Calculated properties

Ca3Ni3Al (Cmcm) was studied in DFT-r2SCAN, where its total magnetic moment equals 0.00 μB/formula unit. MnVSb2 (P-3m1) was studied in WC, where its total magnetic moment equals 4.21 μB/formula unit. Within DFT-r2SCAN, La2Mn2SiO7 (P-42_1m) is found to have a total magnetic moment of 0.00 μB/formula unit. Within DFT-r2SCAN, Ag3AsCl6 (P21/m) is found to have a total magnetic moment of 0.00 μB/formula unit.